First-principles data

- Ge3Y5 [P63/mcm, no. 193], substitutional cadmium on the germanium site (Cd_Ge), 1 in 12: HSE energy of substitution 2.17 eV
- AuIn [Cmcm, no. 63]: r²SCAN perceptual lightness L* 91, color coordinate a* 0.00, b* -1, CIELAB chroma 1
- C15H20O3 [Cc, no. 9]: r2SCAN+rVV10 V/N 8.0 Å³ per atom
- Ca3Cu2 [Cmc21, no. 36]: r2SCAN+rVV10 bulk modulus 30 GPa
- S2Se4TaW2 [R3m, no. 160]: r2SCAN+rVV10 plasma frequency ωp 1.58 eV, √⟨v_F²⟩ 2.75 ×10⁵ m/s, ρλ 59.1 ×10⁻¹⁶ Ω m², plasma frequency along the direction where it is lowest 0.37 eV, Drude plasma energy (maximum over directions) 1.91 eV, best-axis ρλ 40.3 ×10⁻¹⁶ Ω m²
- Ba4Cu3Pd [Pmm2, no. 25]: r²SCAN (remark: metallic, and in good metals electrons carry most of the heat) B/G 1.95, longitudinal wave velocity 2.36 km s⁻¹, shear sound velocity 1.30 km s⁻¹, average sound speed v_avg 1.45 km s⁻¹, Debye temp. 135 K, minimum lattice thermal conductivity κ_min 0.27 W/m-K
- sulvanite copper niobium sulfide, substitutional nitrogen on the sulfur site (N_S), in the growth that favours it most: r2SCAN with HSE06 band edges formation energy (charge 0, Fermi level at VBM) 2.88 eV, formation energy (charge -1, Fermi level at VBM) 3.94 eV
- C12H8CoN4 [C2/c, no. 15]: r2SCAN+rVV10 B/G 1.75, longitudinal wave velocity 4.61 km s⁻¹, shear sound velocity 2.62 km s⁻¹, average sound speed v_avg 2.91 km s⁻¹, Debye temp. 399 K, minimum lattice thermal conductivity κ_min 1.2 W/m-K
- CrHf4 [I4/m, no. 87]: HSE bulk modulus 112 GPa
- Ni8H7 [Fm-3m]: r²SCAN enthalpy of formation 0.00 eV/atom
- FeHOSe [Pm, no. 6]: PET-OMat-S (machine-learned potential) (remark: doubtful: it relaxed to a cell whose proportions differ from the given one's by over 8%; without LO-TO splitting) top zone-centre optical mode 3595 cm⁻¹
- BiSc5(010) surface [Cmmm, no. 65], 13.9 Å film: r2SCAN+SOC DOS within ~0.2 eV of EF 1.969 states/eV per atom
- MgPt2Ti(110) surface [Fm-3m, no. 225]: r²SCAN (remark: on (110), C next to Ti, H to Pt and Ti) Ea(CH4(g) dissociative adsorption, r2SCAN) 0.505 eV, DFT-r2SCAN reaction barrier for CH4 dissociation from the adsorbed molecular precursor 0.69 eV, CH4 dissociation TS energy (r2SCAN) 0.50 eV
- H6MgSr2 [P-3m1, no. 164]: r²SCAN (remark: has imaginary modes) most imaginary phonon frequency -215 cm⁻¹, upper limit of the phonon spectrum 1332 cm⁻¹
- moganite (silicon(IV) oxide): TM calculated energy band gap 5.90 eV [expt.: SiO2 (phase not stated): band gap = 9.0 eV (indirect)]
- Ba4CuO5 [I4/m]: GGA-PBEsol calculated energy band gap 0.27 eV